First-principles data

crystal & space group & system & method & remark & result \\
\hline
FeRhO$_{4}$ & P2$_{1}$/c & - & r²SCAN+U & - & mean Bader charge on iron atoms 1.99 e; mean Bader charge on rhodium atoms 1.81 e; mean Bader charge on oxygen atoms -0.95 e \\
Ba3MnN4 & Pbca & - & HSE06 hybrid DFT & - & calculated electronic band gap 1.06 eV \\
baddeleyite-type HfO$_{2}$ & - & N$_\text{O}$–H$_\text{i}$ pair & r2SCAN meta-GGA & the host may rearrange around N_O–H_i(+5); N_O–H_i(+5) may not be converged & transition level ε(2+/5+) measured from the VBM 0.21 eV \\
Y$_{3}$Ni$_{2}$Ga$_{2}$ & Pbcm & - & r2SCAN meta-GGA & - & mean Bader charge on yttrium atoms 1.50 e; mean Bader charge on nickel atoms -1.12 e; mean Bader charge on gallium atoms -1.13 e \\
Sc$_{7}$As$_{5}$Te$_{2}$ & R$\bar{3}$m & - & DFT (PBEsol) & - & modulus of rigidity 55 GPa; E-modulus 137 GPa \\
Mg$_{2}$HgZnSe$_{4}$ & I$\bar{4}$2m & p-type conduction & r²SCAN with spin–orbit coupling & - & largest ratio of power factor to scattering time at 300 K 8.4 ×10¹⁰ W/(m K² s); largest ratio of power factor to scattering time at 600 K 29 ×10¹⁰ W/(m K² s); largest ratio of power factor to scattering time at 900 K 50 ×10¹⁰ W/(m K² s) \\
LaGdGa$_{2}$Al$_{6}$ & Amm2 & - & r2SCAN meta-GGA & - & B$_{0}$ 78 GPa \\
GdPu$_{2}$H$_{8}$ & Immm & - & r2SCAN meta-GGA & - & orbital-resolved DOS at E$_{F}$ for Gd 5d (eV⁻¹ per Gd atom) 0.14; orbital-resolved DOS at E$_{F}$ for Gd 4f (eV⁻¹ per Gd atom) 0.027; orbital-resolved DOS at E$_{F}$ for Pu 6d (eV⁻¹ per Pu atom) 0.12; orbital-resolved DOS at E$_{F}$ for Pu 5f (eV⁻¹ per Pu atom) 1.42; orbital-resolved DOS at E$_{F}$ for H 1s (eV⁻¹ per H atom) 0.008 \\
IrPdSi$_{2}$ & Pmc2$_{1}$ & - & r2SCAN meta-GGA & - & calculated electronic band gap 0.00 eV \\
Mo$_{7}$Mn & R$\bar{3}$m & - & r2SCAN meta-GGA & - & formation energy per atom 0.05 eV/atom \\
AgNiAuF$_{6}$ & P$\bar{3}$1c & - & r²SCAN+U & - & silver electric field gradient (V$_{zz}$) -1.17 ×10²¹ V/m²; EFG asymmetry parameter η at the Ag site 0.00; EFG asymmetry parameter η at the Ni site 0.00 \\
PdAg$_{3}$Zn$_{4}$ & Pmna & - & r2SCAN meta-GGA & - & reflectivity at 450 nm 60 %; reflectivity at 550 nm 64 %; reflectivity at 633 nm 75 %; reflectivity at 650 nm 76 % \\
CaBe2Ge2-type UCo$_{2}$P$_{2}$ & - & (112) facet, top layer Co, then P & r2SCAN meta-GGA & - & atom-projected moment m of the U atoms closest to the surface 2.14 Bohr magnetons; atom-projected moment m of the Co atoms closest to the surface 0.36 Bohr magnetons \\
V2Co2Pt & P4/mbm & - & r2SCAN meta-GGA & - & bare intraband plasma frequency ħω_p 2.37 eV; minimum Drude plasma frequency over polarization directions 1.98 eV; lowest plasmon energy 11.59 eV; α$_{s}$ (opaque sample) 37 %; visible light transmission (VLT) through a 10 nm film 8 %; energy width ΔE of the hyperbolic window 0.00 eV \\
HfW$_{2}$VC$_{4}$ & P4/mmm & in the HfTa$_{2}$VC$_{4}$ lattice & PBEsol+DMFT & - & maximum long-time d-shell magnetic moment in the paramagnetic phase 0.374 Bohr magnetons; maximum short-time (τ = 0) d-shell moment 1.842 Bohr magnetons; quasiparticle mass enhancement 1.190 \\
Cs$_{2}$NaGaBr$_{6}$ & Fm$\bar{3}$m & in the Cs$_{2}$NaInBr$_{6}$ lattice & HSE06 hybrid DFT & - & calculated electronic band gap 2.69 eV \\